Calculated properties

Compound	Symmetry	Functional	Result
rhombohedral Li8TcO6	R-3	r²SCANh	net magnetic moment 0.00 μB per formula unit
YMgTiS4	Imma	r2SCAN	total spin moment 0.00 μB/formula unit
trigonal K2GeF6	-	HSE06	net moment per formula unit 0.00 μB
hexagonal MoS2	P-62c	rev-vdW-DF2	magnetic moment per formula unit 0.00 μB